r2SCAN+rVV10 gives NbPbRbS4 (space group P21/m) a principal EFG component Vzz at the Rb site of -1.25 ×10²¹ V/m², an asymmetry parameter η of the Rb EFG tensor of 0.71, an absolute value of eQV_zz/h at the rubidium nucleus of 4.04 MHz, a highest-frequency Rb NQR line of 2.19 MHz, a principal EFG component Vzz at the Pb site of 19.9 ×10²¹ V/m² and an asymmetry parameter η of the Pb EFG tensor of 0.26.
r²SCAN predicts that La2PPd2Sb (space group P-6m2) has a principal EFG component Vzz at the La site of 0.15 ×10²¹ V/m², an asymmetry parameter η of the La EFG tensor of 0.00, an absolute value of eQV_zz/h at the lanthanum nucleus of 0.745 MHz, a highest-frequency La NQR line of 0.160 MHz, a principal EFG component Vzz at the Sb site of -4.71 ×10²¹ V/m² and an asymmetry parameter η of the Sb EFG tensor of 0.00.
r²SCAN gives ZnSnP14 (space group Pnma) a principal EFG component Vzz at the Zn site of 2.63 ×10²¹ V/m², an asymmetry parameter η of the Zn EFG tensor of 0.67, an absolute value of eQV_zz/h at the zinc nucleus of 7.76 MHz, a highest-frequency Zn NQR line of 2.17 MHz, a principal EFG component Vzz at the Sn site of -19.7 ×10²¹ V/m² and an asymmetry parameter η of the Sn EFG tensor of 0.19.
r2SCAN+U gives BaCr3La3O12Ti (space group P2/c) a principal EFG component Vzz at the Ba site of -2.45 ×10²¹ V/m², an asymmetry parameter η of the Ba EFG tensor of 0.76, an absolute value of eQV_zz/h at the barium nucleus of 14.0 MHz, a highest-frequency Ba NQR line of 7.62 MHz, a principal EFG component Vzz at the Ti site of -3.24 ×10²¹ V/m² and an asymmetry parameter η of the Ti EFG tensor of 0.35.